Computed values

## Bi₃InS₃Se₃ (R3m)
LDA results
volume of the conventional unit cell (hexagonal axes, Z = 3): 750.3 Å³

## CuCoF₆ (copper cobalt fluoride) (C2/m)
r2SCAN+U results
volume of the conventional unit cell (Z = 4): 380.2 Å³

## Ti₂TaMoC₃ (titanium tantalum molybdenum carbide) (P-1)
r2SCAN results
volume of the conventional unit cell: 164.5 Å³
number of atoms in the cell: 14

## intermetallic NbRu₅NiAl₅ (I-4m2)
MS0 results
volume of the conventional unit cell (24 atoms): 322.3 Å³

## intermetallic LaAuAl₃ (I4mm)
SevenNet-0 (machine-learned potential) results
volume of the conventional unit cell (Z = 2): 210.7 Å³
volume per atom: 21.07 Å³

## LiEuHfWO₆ (F-43m)
SevenNet-0 (machine-learned potential) results
volume of the conventional unit cell: 531.7 Å³
number of atoms in the cell: 40

## Hf3Zr3FeSn2 (P-62m)
r2SCAN results
volume of the conventional unit cell: 190.8 Å³
number of formula units Z: 1

## SiNF (Pmn2₁)
r2SCAN+rVV10 results
volume of the conventional unit cell (Z = 2): 67.20 Å³
volume per atom: 11.20 Å³

## NaGaBr₄ (sodium gallium bromide) (P2₁2₁2₁)
r2SCAN+rVV10 results
volume of the conventional unit cell: 716.9 Å³
number of formula units Z: 4
volume per atom: 29.87 Å³

## C15 NbCr₂ (Fd-3m)
PBE results
volume of the conventional unit cell (Z = 8): 336.5 Å³

## ZrSnSe₄ (zirconium tin selenide) (P2/m)
r2SCAN+D3(BJ) results
volume of the conventional unit cell (6 atoms): 158.6 Å³

## intermetallic HfPt₄Al (P4/mmm)
r2SCAN results
volume of the conventional unit cell (Z = 2): 185.5 Å³